RbTlTe2 (I-4m2) | r2SCAN | density: 5.70 g/cm³ | energy above competing phases: 51 meV/atom | cohesive energy: 2.47 eV/atom
orthorhombic HgLa2F8 (Immm, no. 71) | r2SCAN | density: 7.29 g/cm³ | energy above competing phases: 83 meV/atom | cohesive energy: 5.03 eV/atom
orthorhombic HgTl2I4 (Ama2, no. 40) | r²SCAN+rVV10 | density: 6.74 g/cm³ | cohesive energy: 2.17 eV/atom
tetragonal Mo2CeSi2C (P4/mmm, no. 123) | r2SCAN | density: 6.97 g/cm³ | cohesive energy: 5.90 eV/atom | states at Fermi level: 0.48 per eV per atom
tetragonal MnBa3SbF5 (P4/nmm, no. 129) | PBEsol | density: 5.47 g/cm³
CsCu2Cl3 (Cmcm) | r²SCAN+rVV10 | density: 4.15 g/cm³ | energy above competing phases: 31 meV/atom | cohesive energy: 3.37 eV/atom
rhombohedral In2Zn2S5 (R3m, no. 160) | r²SCAN+rVV10 | density: 4.41 g/cm³ | energy above competing phases: 86 meV/atom | cohesive energy: 3.45 eV/atom
tetragonal NbTiVN3 (I4mm, no. 107) | r2SCAN | density: 6.644 g/cm³ | mean distance to the nearest neighbour: 2.064 Å | lattice constant a: 3.013 Å | lattice constant c: 12.87 Å | mean distance from the V site to its 6 nearest neighbours: 2.146 Å
tetragonal Sn3Ca5H (I4/mcm, no. 140) | r²SCAN+rVV10 | density: 3.76 g/cm³ | energy above competing phases: -15 meV/atom | cohesive energy: 3.43 eV/atom | states at Fermi level: 0.65 per eV per atom
LiMgAs (F-43m) | PBEsol | density: 3.03 g/cm³
orthorhombic VCr2O5 (Cmcm, no. 63) | r²SCAN+U | density: 4.48 g/cm³ | energy above competing phases: 46 meV/atom
hexagonal CoTlCl3 (P63/mmc, no. 194) | r²SCAN+U+rVV10 | density: 5.15 g/cm³ | energy above competing phases: 18 meV/atom
monoclinic TcTiPb2O6 (C2/m, no. 12) | r2SCAN | density: 8.78 g/cm³ | energy above competing phases: 11 meV/atom | cohesive energy: 5.37 eV/atom
cubic Na6O9Se2 (Fm-3m, no. 225) | r2SCAN | density: 3.02 g/cm³ | energy above competing phases: 14 meV/atom | cohesive energy: 3.65 eV/atom
Fe3GaTe2 (P63/mmc) | r2SCAN | density: 6.62 g/cm³ | energy above competing phases: 90 meV/atom | cohesive energy: 3.67 eV/atom | states at Fermi level: 0.61 per eV per atom
orthorhombic ULiNaO4 (Pmc21, no. 26) | r2SCAN | density: 6.05 g/cm³ | energy above competing phases: 41 meV/atom | cohesive energy: 5.61 eV/atom
cubic perovskite BaLiF3, +1% uniaxial strain along [001] | PBEsol | density: 5.376 g/cm³ | mean distance to the nearest neighbour: 2.141 Å | shortest distance from F to its first shell of neighbours: 1.972 Å | longest distance from F to its first shell of neighbours: 1.997 Å | mean transverse strain: -0.252 % [observed: unstrained BaLiF3 (Pm-3m): density 5.24 g/cm³ (single crystal)]
tetragonal OsTa3C (P4/nmm, no. 129) | r2SCAN | density: 17.09 g/cm³ | cohesive energy: 8.41 eV/atom | states at Fermi level: 0.33 per eV per atom
ScMgZr2 (Fm-3m) | r2SCAN | density: 4.61 g/cm³ | cohesive energy: 4.11 eV/atom | states at Fermi level: 1.30 per eV per atom
monoclinic SnAuF8 (Cc, no. 9) | r2SCAN | density: 5.55 g/cm³ | energy above competing phases: 37 meV/atom | cohesive energy: 3.16 eV/atom
monoclinic AlCoTh (C2/m, no. 12) | PBEsol | density: 9.26 g/cm³ | states at Fermi level: 0.49 per eV per atom
NaLiAs2Te4 (R-3m) | r²SCAN+rVV10 | density: 5.36 g/cm³ | energy above competing phases: 59 meV/atom | cohesive energy: 2.76 eV/atom
triclinic ZrSc2O5 (P-1, no. 2) | r2SCAN | density: 4.59 g/cm³ | energy above competing phases: 44 meV/atom | cohesive energy: 7.26 eV/atom
tetragonal Fe4MnVSi2 (P4/mmm, no. 123) | r2SCAN | density: 7.16 g/cm³ | energy above competing phases: 44 meV/atom | cohesive energy: 4.76 eV/atom | states at Fermi level: 0.39 per eV per atom